{"compound": "sodium lanthanum tin oxide NaLaSn₂O₆", "space_group": "C2/m, no. 12", "method": "MACE-MPA-0 (machine-learned potential)", "unit cell volume [Å³]": 358.1, "number of atoms in the cell": 20}
{"compound": "aluminum silicide Al₂Si", "space_group": "P3̄m1, no. 164", "method": "BEEF-vdW", "unit-cell volume [Å³]": 55.90, "number of atoms in the cell": 3}
{"compound": "InTeCl", "space_group": "Pnnm, no. 58", "method": "optB86b-vdW", "cell volume [Å³]": 382.3, "number of atoms in the cell": 12, "volume per atom [Å³]": 31.86}
{"compound": "Fe-Ga-Sn compound Fe₅Ga₃Sn₂", "space_group": "Cmcm, no. 63", "method": "DFT-PBE", "unit cell volume [Å³]": 606.0, "number of formula units Z": 4}